Computed values

[GGA-PBEsol] AgCsSe (P4/nmm): softest optical mode frequency at q = 0 (negative if unstable) = 22.14 1/cm
[SevenNet-l3i5+D3(BJ) (machine-learned potential)] PbSrSO6 (P312): softest optical mode frequency at q = 0 (negative if unstable) = 57.36 1/cm
[HSE] GaAuYMg (F-43m): softest optical mode frequency at q = 0 (negative if unstable) = 82.59 1/cm
[DFT-LDA] Ni2Pt3Ba (P6/mmm): softest optical mode frequency at q = 0 (negative if unstable) = 84.05 1/cm
[MACE-MPA-0 (machine-learned potential)] Cd2Zn2SeTe3 (C2): softest optical mode frequency at q = 0 (negative if unstable) = 43.97 1/cm
[r²SCAN] Lu2PdAg (P4/mmm), +0.5% uniaxial strain along [110]: softest optical mode frequency at q = 0 (negative if unstable) = 66.54 1/cm
[r²SCAN] AgCu2PS4 (Pmn21), -0.8% biaxial strain in the (001) plane: softest optical mode frequency at q = 0 (negative if unstable) = 39.77 1/cm, mean high-frequency relative permittivity = 7.851, orientationally averaged refractive index in the long-wavelength limit = 2.802
[r²SCAN] Sc3Ga2Al2N7 (R-3m), on the lattice of Sc3In2Al2N7: softest optical mode frequency at q = 0 (negative if unstable) = -122.8 1/cm